HSE06 with spin–orbit coupling gives AlGaAs (25% Al)/Ge, pseudomorphic on GaAs(110) (remark: this method failed a lab check: barrier for electrons) a conduction band lineup (Ge measured from Al0.25Ga0.75As) of -0.177 eV.
HSE06 with spin–orbit coupling predicts that InAsSb (56.25% Sb)/AlSb, pseudomorphic on In0.25Al0.75Sb(001) (remark: a layer has next to no gap) has a conduction band lineup (AlSb measured from InAs0.4375Sb0.5625) of 1.10 eV, a valence band lineup (InAs0.4375Sb0.5625 measured from AlSb) of 0.246 eV, a computed band gap of InAs0.4375Sb0.5625 of 0.0210 eV and a computed band gap of AlSb of 1.37 eV.
HSE06 with spin–orbit coupling gives InGaAs (93.75% In)/InAsP (37.5% P), pseudomorphic on InAs(001) a conduction band lineup (InAs0.625P0.375 measured from In0.9375Ga0.0625As) of 0.173 eV, a valence band lineup (In0.9375Ga0.0625As measured from InAs0.625P0.375) of 0.108 eV, a computed band gap of In0.9375Ga0.0625As of 0.277 eV and a computed band gap of InAs0.625P0.375 of 0.558 eV.
HSE06 with spin–orbit coupling predicts that AlAsSb (56.25% Sb)/Zn0.625Cd0.125Mg0.25S0.3125Te0.6875, pseudomorphic on InAs(110) (remark: this method failed a lab check: barrier for electrons) has a conduction band lineup (Zn0.625Cd0.125Mg0.25S0.3125Te0.6875 measured from AlAs0.4375Sb0.5625) of -0.424 eV.